DFT (PBEsol) predicts that Mo9Ge (space group C2/m, #12) has a unit-cell volume of 606.4 Å³ and a number of atoms in the cell of 40. DFT (r2SCAN) predicts that ThOs2B2 (space group Fddd) has a unit-cell volume (40 atoms) of 606.4 Å³. PBEsol+D3(BJ) gives Na4SnO3 (space group Cc, #9) a unit-cell volume of 509.9 Å³, a number of atoms in the cell of 32 and a volume per atom of 15.94 Å³. DFT (r2SCAN) gives TiSn4O10 (space group P42/mnm, #136) a unit-cell volume of 352.5 Å³ and a number of atoms in the cell of 30. DFT (r2SCAN) predicts that Ti2Ag3 (space group P4/nmm, #129) has a unit-cell volume (Z = 2) of 169.0 Å³. DFT (PBEsol) gives In2SeS (space group Pmn21, #31) a unit-cell volume (8 atoms) of 194.2 Å³. DFT (PBE) predicts that NiIr (space group I41/amd) has a unit-cell volume (8 atoms) of 101.6 Å³. DFT (r2SCAN) gives CaLaY2 (space group P4mm, #99) a unit-cell volume (4 atoms) of 147.8 Å³. PET-OMAD-S (machine-learned potential) gives V3Mo (space group Immm) a unit-cell volume of 108.1 Å³ and a number of formula units Z of 2. hybrid DFT (HSE06) gives Ba4Rh2AgAuN2 (space group I4/mmm, #139) a unit-cell volume (Z = 2) of 502.9 Å³. DFT (PBE) gives Li5MnO4 (space group C2/m, #12) a unit-cell volume of 198.6 Å³, a number of atoms in the cell of 20 and a volume per atom of 9.930 Å³. DFT (LDA) predicts that CaAgTeCl (space group R-3m) has a unit-cell volume (hexagonal axes) of 589.6 Å³, a number of formula units Z of 6 and a volume per atom of 24.56 Å³. DFT (r2SCAN) predicts that Na2MnP (space group Cmcm, #63) has a unit-cell volume (32 atoms) of 775.4 Å³ and a volume per atom of 24.23 Å³. DFT (PBEsol) predicts that La2MgTiO6 (space group P21/c) has a unit-cell volume of 241.0 Å³ and a number of atoms in the cell of 20. DFT (r2SCAN) gives Zr5AlSb3 (space group P63/mcm, #193) a unit-cell volume of 382.1 Å³, a number of formula units Z of 2 and a volume per atom of 21.23 Å³. DFT (r2SCAN) predicts that BeK2F4 (space group I-42m, #121) has a unit-cell volume of 240.8 Å³ and a number of atoms in the cell of 14.